Calculated properties

| Formula | Space group | Case | Theory | Remark | Result | lab value |
|---|---|---|---|---|---|---|
| RbH2PO3 | #14 | F substitutional on O (F_O), crystallographic site 4e, x/a = 0.45, y/b = 0.51, z/c = 0.85 | HSE06 | further charges may be stable | transition level above valence band (+1/-1) 4.91 eV; transition level below conduction band (+1/-1) 3.19 eV | - |
| zinc-blende ZnSe | F-43m | interstitial Se | r2SCAN with HSE06 band edges | - | transition level above valence band (+1/0) 0.48 eV; transition level below conduction band (+1/0) 1.93 eV | - |
| 1T-HfS2 | - | F substitutional on S (F_S) | HSE06 | further charges may be stable | transition level above valence band (+1/0) 1.86 eV; transition level below conduction band (+1/0) 0.02 eV | - |
| theta-Al2O3 | #12 | Al vacancy (V_Al) | HSE06 | v_Al(-3) may not be converged | transition level above valence band (-2/-3) 2.40 eV; transition level below conduction band (-2/-3) 4.16 eV | - |
| α-PbO2-type SnO2 | #60 | O self-interstitial (O_i) | r2SCAN with HSE06 band edges | - | transition level above valence band (+2/+1) 0.97 eV; transition level below conduction band (+2/+1) 2.16 eV; transition level above valence band (+1/0) 1.42 eV; transition level below conduction band (+1/0) 1.71 eV | - |
| monoclinic ZrO2 | - | Mg–Mg defect pair (Mg_Zr–Mg_Zr) | r2SCAN | - | transition level above valence band (-2/-4) 1.15 eV | - |
| BaMgO2 | #129 | F substitutional on O (F_O), Wyckoff site 2c, atomic coordinates 0.25, 0.25, 0.66 | HSE06 | - | transition level above valence band (+1/0) 4.17 eV; transition level below conduction band (+1/0) 0.02 eV | - |
| hexagonal BN | - | Si substitutional on B (Si_B) | HSE06 | The perfect crystal gains by a distortion that a defect or a carrier set off in another calculation, so it is probably unstable at 0 K, and these numbers are for the undistorted form | transition level above valence band (+1/0) 2.51 eV; transition level below conduction band (+1/0) 2.36 eV; transition level above valence band (0/-1) 3.12 eV; transition level below conduction band (0/-1) 1.75 eV | BN (h-BN, P63/mmc): defect level below the conduction band 1.2 eV (film, for Si, donor, approximate, measured above 700 K, temperature-dependent resistivity) |